First-principles data

Li$_5$NpSe$_5$ [C2/m, No. 12] / HSE06 / calculated band gap: 0.92 eV
Mg$_2$PdPt$_9$ [P4/mmm, No. 123] / r2SCAN / calculated band gap: 0.00 eV
C$_{22}$H$_{24}$CuN$_6$O$_{10}$ [P$\bar{1}$, No. 2] / r2SCAN+rVV10 / calculated band gap: 1.90 eV
AgBi$_3$Te$_5$ [C2/m, No. 12] / HSE06 / calculated band gap: 0.60 eV
ordered MgP$_{0.5}$As$_{1.5}$ [Cmc2$_1$, No. 36] / r2SCAN+rVV10 / calculated band gap: 0.88 eV
Al4NP3 [Amm2], at 4 GPa / HSE06 / calculated band gap: 0.45 eV
Li$_3$IBr$_2$ [Imm2, No. 44] / HSE06 / calculated band gap: 5.31 eV
trigonal Se / QSGW / calculated band gap: 1.95 eV; vs measured: band gap 1.8 eV (0 K)
RhIr2 [I4/mmm] / HSEsol / calculated band gap: 0.00 eV
Rb$_2$ZnH$_4$ [I4/mmm, No. 139] / r2SCAN / calculated band gap: 1.95 eV
C6H4ClNO2 [P1], at 2 GPa / DD-r2SCANH / calculated band gap: 5.31 eV
PtGeS [Pca2$_1$, No. 29], (100) surface plane, film 11.7 angstroms in thickness / HSE06 / calculated band gap: 0.49 eV
ordered Mg$_{0.5}$Cd$_{0.5}$S [P$\bar{4}$m2, No. 115] / DD-r2SCANH / calculated band gap: 3.95 eV
Ir8Pt [I4/mmm] / v2-sregTM / calculated band gap: 0.00 eV
In$_2$GaTe$_3$ [I4/mmm, No. 139], (100) surface plane, film 4.3 angstroms in thickness / LDA / calculated band gap: 0.00 eV
VMnFeIn [F-43m] / LDA / calculated band gap: 0.00 eV